Computed values

At the r2SCAN level, Al<sub>3</sub>MnTa<sub>2</sub> in R-3m shows a volumetric mass density of 9.05 g cm⁻³, a formation energy with respect to competing phases of -30 meV per atom, an atomisation energy per atom of 5.35 eV/atom and an electronic density of states at the Fermi level N(E<sub>F</sub>) of 0.50 per eV per atom. According to r2SCAN, AlGeO<sub>3</sub> in P-31m has a volumetric mass density of 4.20 g cm⁻³, a formation energy with respect to competing phases of 18 meV per atom and an atomisation energy per atom of 5.64 eV/atom. According to r2SCAN, ScAuGe in F-43m has a volumetric mass density of 8.64 g cm⁻³, a formation energy with respect to competing phases of 11 meV per atom and an atomisation energy per atom of 4.54 eV/atom. According to r2SCAN+rVV10, Ge<sub>31</sub>Se<sub>33</sub>S<sub>36</sub> glass (at.%) (remark: a learned potential made the glass) has a specific mass of 3.32 g cm⁻³.